compound & space group & functional & result \\
\hline
SnGeS2 & P4/mmm & LDA & volume of the unit cell (4 atoms) 83.63 Å³; volume per atom 20.91 Å³ \\
tetragonal Hf2 Mo1 Zr1 & P4/mmm & GGA-PBEsol & volume of the unit cell 79.34 Å³; number of atoms in the cell 4; volume per atom 19.83 Å³ \\
monoclinic In3 Pd4 Sn3 & P2/c & r²SCAN & volume of the unit cell (20 atoms) 411.2 Å³ \\
LuGaO3 & R3c & MACE-MPA-0 (machine-learned potential) & volume of the unit cell (hexagonal axes, Z = 6) 347.4 Å³ \\